According to DFT (PBEsol), RhLaCd₂ in #63 has a cell volume V (Z = 4) of 349.5 Å³ and a volume per atom of 21.84 Å³.

At the DFT (PBEsol) level, Ge₆S₂Se₃Te in #10 shows a unit cell volume of 255.8 Å³, a number of formula units Z of 1 and a volume per atom of 21.31 Å³.

At the DFT (PBEsol) level, HgZn₂Cd₃O₆ in #12 shows a unit cell volume of 291.6 Å³, a number of formula units Z of 2 and a volume per atom of 12.15 Å³.

According to r2SCAN+D3(BJ)-ATM, ScLa₂Te₂S₂ in #139 has a volume of the unit cell of 380.1 Å³ and a number of formula units Z of 2.

At the r2SCAN+rVV10 level, HfAgCsTe₃ in #63 shows a unit cell volume of 789.6 Å³ and a number of formula units Z of 4.

At the r2SCAN meta-GGA level, MgBa₃GeN₄ in #52 shows a unit cell volume (36 atoms) of 666.7 Å³.

According to DFT-LDA, Ga₂SbSe in #123 has a volume of the unit cell of 86.84 Å³ and a number of atoms in the cell of 4.

According to r2SCAN meta-GGA, TaO₅P in #62 has a cell volume of 408.5 Å³, a number of formula units Z of 4 and a volume per atom of 14.59 Å³.

According to HSE12s, PdLiP in #216 has a unit cell volume (12 atoms) of 175.5 Å³.

At the r2SCAN meta-GGA level, Sn₂NiCoCa in #119 shows a unit cell volume (Z = 2) of 204.2 Å³.

According to r2SCAN meta-GGA, BiInNi₂Hf₂ in #122 has a unit cell volume of 463.2 Å³ and a number of formula units Z of 4.

According to r2SCAN meta-GGA, RhTi₅ in #12 has a unit cell volume of 194.7 Å³ and a number of formula units Z of 2.

According to r2SCAN meta-GGA, CoMoB₂ in #62 has a cell volume (Z = 4) of 144.6 Å³.

At the r2SCAN-L level, AuPb in P63/mmc shows a volume of the conventional unit cell of 105.1 Å³ and a number of formula units Z of 2.

According to r2SCAN meta-GGA, Y3Pa3Ge2Si9 in Pmma has a unit cell volume of 664.7 Å³ and a number of formula units Z of 2.

At the r2SCAN meta-GGA level, Ag₂Mg₂Sr in #139 shows a unit-cell volume (Z = 2) of 248.8 Å³.

According to r2SCAN meta-GGA, BeZnS₂ in #8 has a volume of the unit cell (Z = 4) of 269.6 Å³.

At the DFT (PBEsol) level, niningerite (MgS) shows a cell volume (8 atoms) of 138.9 Å³.

At the DFT (PBEsol) level, Hf₆Ta in #139 shows a unit cell volume of 294.3 Å³ and a number of atoms in the cell of 14.

According to PET-MAD-S 1.6 (machine-learned potential), WTa₂Hf₃N₆ in #156 has a unit-cell volume of 130.5 Å³, a number of atoms in the cell of 12 and a volume per atom of 10.88 Å³.

According to MACE-MPA-0 (machine-learned potential), Ni₃Pt₂Mo₃Mn₂ in #123 has a conventional cell volume of 138.5 Å³, a number of atoms in the cell of 10 and a volume per atom of 13.85 Å³.

According to DFT-LDA, PdAs₂ in #205 has a unit cell volume of 210.6 Å³ and a number of atoms in the cell of 12.

At the rev-vdW-DF2 level, TiBr₃ in #70 shows a cell volume of 1710 Å³ and a number of atoms in the cell of 64.

At the r2SCAN+rVV10 level, Cu₃CsSe₃ in #193 shows a volume of the conventional unit cell of 491.3 Å³ and a number of atoms in the cell of 14.

At the r2SCAN meta-GGA level, Ba2Si3 in Cmcm shows a cell volume of 550.4 Å³, a number of formula units Z of 4 and a volume per atom of 27.52 Å³.

According to r2SCAN meta-GGA, Y₃P₂Bi in #164 has a unit cell volume (Z = 2) of 305.5 Å³ and a volume per atom of 25.46 Å³.

According to DFT (PBEsol), Mo₃Ta in #65 has a conventional cell volume of 126.9 Å³ and a number of atoms in the cell of 8.

According to r2SCAN meta-GGA, Al₂LaGe₂ in #164 has a volume of the unit cell (Z = 1) of 112.4 Å³.

At the DFT-LDA level, HfTi₂C₃ in #71 shows a conventional cell volume (Z = 2) of 126.3 Å³.

According to TM, SnPb₃Se₄ in #139 has a cell volume of 452.5 Å³ and a number of atoms in the cell of 16.

According to r2SCAN meta-GGA, GaFe₈ in #139 has a volume of the unit cell (Z = 2) of 215.5 Å³.

At the DFT (PBEsol) level, AlRu₂Mn in #139 shows a unit-cell volume (Z = 2) of 102.8 Å³.